Crystal & Space group & Case & Functional & Remark & Result \\
\hline
ThMoB4 & Cmmm & neutral B vacancy, site 4h at 0.13 0 0.5, B-rich & r²SCAN & - & unrelaxed defect formation energy 3.40 eV; Δμ$_{tot}$ -1.3 μB \\
BaW2TeO9 & P21 & neutral Te vacancy, Te-rich & r²SCAN & - & unrelaxed defect formation energy 9.87 eV; Δμ$_{tot}$ 2 μB \\
YPdIn & P$\bar{6}$2m & neutral Pd-site vacancy, lattice site 1a (0 0 0), μ_Pd at the Pd-rich limit & r²SCAN & - & unrelaxed defect formation energy 1.80 eV; Δμ$_{tot}$ 0.0 μB \\
Ba2Sc2(B2O5)(BO3)2 & C2/c & neutral B vacancy, site 8f at 0.05 0.33 0.91, B-rich & r²SCAN & - & unrelaxed defect formation energy 10.65 eV; Δμ$_{tot}$ 1 μB \\
SrPd$_{2}$P$_{2}$ & I4/mmm & neutral Pd-site vacancy, Pd-rich limit & r²SCAN & - & unrelaxed defect formation energy 0.91 eV; Δμ$_{tot}$ 0.0 μB \\
W$_{3}$Mo & P4/mmm & neutral Mo-site vacancy, Mo-rich limit & r²SCAN & - & unrelaxed defect formation energy 3.62 eV; Δμ$_{tot}$ 0.0 μB \\
Cu$_{6}$InO$_{8}$ & Fm$\bar{3}$m & neutral Cu-site vacancy, Cu-rich limit & r²SCAN & - & unrelaxed defect formation energy 3.46 eV; Δμ$_{tot}$ -2.8 μB \\
WMo & Fd$\bar{3}$m & neutral W-site vacancy, W-rich limit & r²SCAN & - & unrelaxed defect formation energy 3.50 eV; Δμ$_{tot}$ 0.0 μB \\
NbAs & P-6m2 & neutral As vacancy, As-rich & r²SCAN & - & unrelaxed defect formation energy 4.23 eV; Δμ$_{tot}$ 0.0 μB \\
HP3-SiS$_{2}$ & - & neutral S-site vacancy, S-rich limit & r²SCAN & - & unrelaxed defect formation energy 3.36 eV; Δμ$_{tot}$ 0.0 μB \\
MgZnPdF$_{6}$ & P$\bar{3}$1c & neutral F-site vacancy, F-rich limit & r²SCAN & - & unrelaxed defect formation energy 4.90 eV; Δμ$_{tot}$ 1 μB \\
HfSiSe & P4/nmm & neutral Hf vacancy, Hf-rich & r²SCAN & - & unrelaxed defect formation energy 4.62 eV \\
Ag$_{2}$InBSe$_{4}$ & I$\bar{4}$ & neutral B-site vacancy, B-rich limit & r²SCAN & - & unrelaxed defect formation energy 2.51 eV \\
Ba$_{2}$Pd$_{2}$Al$_{3}$ & C2/m & neutral Al-site vacancy, 4i site at (0.16, 0, 0.43), Al-rich conditions & r²SCAN & - & unrelaxed defect formation energy 1.84 eV; Δμ$_{tot}$ 0.0 μB \\
Fe$_{5}$Si$_{3}$ & P6$_{3}$/mcm & neutral Fe-site vacancy, 4d site at (1/3, 2/3, 0), Fe-rich limit & r²SCAN & Another defect let the crystal relax to a form that is 3 meV per atom lower, so the crystal may be unstable, though in a metal so small a gain may come from the sampling of k-points & unrelaxed defect formation energy 1.27 eV; Δμ$_{tot}$ 2.2 μB \\
orpiment (As2S3) & P21/c & neutral As vacancy, site 4e at 0.38 0.18 0.01, As-rich & r²SCAN+rVV10 & - & unrelaxed defect formation energy 3.93 eV \\